Computed values

Formula & Symmetry & System & Theory & Remark & Result \\
\hline
rhombohedral rubidium hexafluorobromate (RbBrF₆) & R-3m & - & DFT-r2SCAN & - & distance to the next valence band 1.43 eV \\
cubic CrAsSe & P2₁3 & at T = 300 K & DFT-r2SCAN & - & lattice thermal conductivity 19 W/(m K); isotopically pure lattice thermal conductivity 20 W/(m K); lattice thermal conductivity in 100 nm grains 9.3 W/(m K); lattice thermal diffusivity 9.6 mm²/s; isochoric heat capacity 2.01 MJ/(m³ K); heat capacity weighted anharmonic linewidth percent of frequency 0.33 \\
trigonal Li₂Cu₂ScTe₄ & P-3m1 & - & optB86b-vdW & - & computed band gap 0.00 eV \\
sinoite (disilicon dinitride oxide) & - & hydrogen–oxygen defect pair (Hᵢ–O_{N}) & DFT-r2SCAN & the host may rearrange around O_N–H_i(-2) & transition level above valence band (0/-2) 5.07 eV \\
Ge2SiO6 & C2/c & (110) surface, ending in O over Ge, from the bulk band edges & DFT-r2SCAN & - & surface electron affinity 3.56 eV \\
Ga substituting for Ge or Si at the C49-TiSi₂(010)/Si₀.₅Ge₀.₅(001) interface & - & sheet concentration of 1.62×10¹⁴ atoms/cm² & DFT-r2SCAN & a nearly equal site gives another shift; the Fermi level reaches a band edge; an idealized interface; this method failed its lab check & electron barrier 0.59 eV; hole barrier 0.00 eV \\
triclinic K₄Bi₂O₅ & P-1 & - & r2SCAN+rVV10 & - & density 4.92 g/cm³; energy above competing phases 3 meV/atom; cohesive energy 3.63 eV/atom \\
orthorhombic Sr₃MnFeO₇ & Cmmm & - & HSE12s & - & magnetic moment 0.58 μB/atom \\
rhombohedral Tl₃Ac₃US₈ & R-3m & - & r2SCAN+rVV10 & - & electron mass (in the ab plane) 2.0 m_e; electron mass (along c) 35 m_e \\
monoclinic Cd(HF)(AsF₆)₂ & P2₁/c & - & r2SCAN + spin-orbit coupling & - & valence spin splitting 0.00 meV; valence spin splitting coefficient α 0.00 eV Å; conduction spin splitting 0.00 meV; conduction spin splitting coefficient α 0.00 eV Å \\
MnAl & Pm-3m & -0.8% biaxial strain in the (110) plane & DFT-HSE06 & - & magnetic moment 1.84 μB/atom \\
CoSi₂/AlSb(110) Schottky junction & - & - & DFT-r2SCAN & - & interface energy 1.33 J/m² \\